First-principles data

Compound; Space group; System; Method; Remark; Result; experiment
MgHgO2; R-3m; -; r2SCAN with HSE06 band edges; only lower bounds; "p-type limit of EF − EV -0.07 eV; depth of the n-type pinning level below EC -0.50 eV"; -
monoclinic SnY2Te4; C2/m; -; HSE06 + SOC; -; "S (undoped, τ ∝ 1/DOS, 600 K) 79 uV/K; S (undoped, τ ∝ 1/DOS, 900 K) 53 uV/K"; -
tetragonal BaLaCuO5B; P4bm; -; r²SCAN; -; E_form -2.7 eV/atom; -
Mg2TeS; R3m; holes; r2SCAN + SOC; -; "largest ratio of power factor to scattering time at room temperature 7.0 ×10¹⁰ W/(m K² s); largest ratio of power factor to scattering time at 600 K 13 ×10¹⁰ W/(m K² s); largest ratio of power factor to scattering time at 900 K 18 ×10¹⁰ W/(m K² s)"; -
tetragonal Cu2O; I41/amd; (001) surface plane, top layer Cu, then O, from the bulk band edges; r²SCAN; -; surface electron affinity (EA) 4.6 eV; Cu2O (cuprite, Pn-3m): surface electron affinity = 3.3 eV (approximate)
PdTe/α-Ga2O3(0001); -; -; r2SCAN with HSE06 band edges; this method failed its lab check; "ΦBn 2.60 eV; ΦBp 2.02 eV"; -
tetragonal V2O5; P4/nmm; -; G0W0 from r2SCAN; or more; G0W0 electron effective mass along the heaviest direction 50 mₑ; -
perovskite ScGdO3; -; (121) surface plane; r²SCAN; -; surface energy 1.3 J/m2; -
cubic Ni2BiO4; Fd-3m; -; r2SCAN+U; -; "volume magnetization μ0M 0.44 T; P(EF) -72 %"; -
orthorhombic Cu8La6P8O3; C222; -; r²SCAN; -; "number of electrons in occupied 3p states per P atom 3.9; normalized first moment of the occupied P 3p projected density of states about EF -3.95 eV; number of electrons in occupied 2p states per O atom 4.7; normalized first moment of the occupied O 2p projected density of states about EF -4.30 eV"; -
La5Ta2O12; C2/m; -; r²SCAN; -; bulk modulus 142 GPa; -
rhombohedral Hf3S2SeTe3; R3; ε_biax = -3% in the (0001) plane, all other strains zero; r2SCAN+D3(BJ); -; lowest zone-center optical phonon frequency (negative if imaginary) 67.97 cm⁻¹; -
hexagonal BeLiSb; P63mc; -; r²SCAN; -; "piezoelectric stress coefficient e33 maximized over crystal orientation 0.77 C/m²; highest longitudinal piezoelectric charge constant d 6.7 pC/N; highest piezoelectric d constant for shear deformation 7.1 pC/N; abs(dh) 1.6 pC/N; maximum longitudinal piezoelectric voltage coefficient g33* 40.8 mV m/N; largest electromechanical coupling k_t² 2.8 %"; -
C6H6LiNO4; P21/c; -; r2SCAN+rVV10; -; "F_vib including zero-point energy at 50 K 190 meV atom⁻¹; F_vib including zero-point energy at 100 K 189 meV atom⁻¹; F_vib including zero-point energy at 200 K 184 meV atom⁻¹; F_vib including zero-point energy at 298 K 174 meV atom⁻¹; F_vib including zero-point energy at 600 K 125 meV atom⁻¹; F_vib including zero-point energy at 1000 K 20 meV atom⁻¹"; -
rhombohedral Zn2NiBa2; R-3m; -; r²SCAN; -; "E_coh per atom 2.46 eV/atom; calculated density 5.10 g/cm3"; -
cubic WTa15; Pm-3m; -; r²SCAN; -; "shear modulus G 67.9 GPa; modulus of elasticity 184 GPa; Poisson's coefficient ν 0.35; calculated density 16.8 g/cm3; bulk modulus under hydrostatic loading 208 GPa; universal elastic anisotropy index 0.08"; -
rhombohedral ScTlSe2; R-3m; -; r2SCAN + SOC; The undoped crystal's own electrons and holes change the coefficient by 10 μV/K or more up to 10¹⁸ per cm³ at 900 K, and the second set's often at heavier doping and lower temperature too. Those values hang on the gap, and on giving electrons and holes the same relaxation time. r2SCAN usually makes a gap too narrow. HSE06 gives these bands a gap of 0.88 eV; "intrinsic electrical conductivity divided by the relaxation time at 600 K 0.0088 ×10¹⁸ per Ω m s; intrinsic electrical conductivity divided by the relaxation time at 900 K 0.16 ×10¹⁸ per Ω m s"; -
orthorhombic PdZr3C; Cmcm; temperature: 300; Boltzmann equation in PET-MAD, on a structure that the potential relaxed and DFT didn't; "without scattering by electrons; metallic, and in good metals electrons carry most of the heat; the lattice part leaves out scattering by electrons, so may be too high"; "mean lattice thermal conductivity κL at room temperature (BTE, machine learning potential) 5.92 W/m·K; lattice contribution to the thermal conductivity at room temperature, maximum over all directions (Boltzmann transport, machine-learnt potential) 7.86 W/m·K; lattice contribution to the thermal conductivity at room temperature, minimized over direction (Boltzmann equation, ML interatomic potential) 3.16 W/m·K; max-to-min anisotropy ratio of the phonon thermal conductivity at room temperature from BTE calculations with a machine-learned force field 2.49; Tr(κL)/3 of the isotope-pure crystal at room temperature from the phonon Boltzmann equation with an ML interatomic potential 6.42 W/m·K; lattice thermal conductivity along the a axis at room temperature from the Boltzmann transport equation with a machine learning interatomic potential 7.86 W/m·K"; -
Ag2InAlSe4; I-4; -; r²SCAN; -; "refractive index for light polarized perpendicular to the c axis 2.654; n (E ∥ c) 2.627"; -
Y3SbS6; Cmc21; -; r²SCAN; -; "hull distance 67 meV atom⁻¹; E_coh per atom 5.08 eV/atom; calculated density 4.01 g/cm3; formation enthalpy with spin-orbit coupling -1.812 eV/atom"; -
monoclinic HfScY2N4; P2/m; -; r²SCAN; -; "number of electrons in occupied 4d states per Y atom 1.6; normalized first moment of the occupied Y 4d projected density of states about EF -3.91 eV; number of electrons in occupied 3d states per Sc atom 1.4; normalized first moment of the occupied Sc 3d projected density of states about EF -3.79 eV; number of electrons in occupied 5d states per Hf atom 2.1; normalized first moment of the occupied Hf 5d projected density of states about EF -4.39 eV"; -
V6MoGe; Cmmm; -; r²SCAN; metallic, and in good metals electrons carry most of the heat; "ratio of bulk modulus to shear modulus 2.89; longitudinal sound velocity 6.38 km/s; shear wave velocity 3.11 km/s; mean sound speed 3.49 km/s; Debye temperature 436 K; glass limit of κ_lat 1.2 W/m·K"; -
monoclinic Al2Ga2Ag3; C2/m; -; r²SCAN; -; "number of electrons in occupied 4d states per Ag atom 9.7; normalized first moment of the occupied Ag 4d projected density of states about EF -5.76 eV; number of electrons in occupied 4s states per Ga atom 1.2; normalized first moment of the occupied Ga 4s projected density of states about EF -6.71 eV; number of electrons in occupied 4p states per Ga atom 2.3; normalized first moment of the occupied Ga 4p projected density of states about EF -3.72 eV"; -
tetragonal GaMn; I4/mmm; -; r²SCAN; -; "slope of ln(magnetic moment) vs. ln(volume) 0.74; bulk modulus under hydrostatic loading 75.1 GPa"; -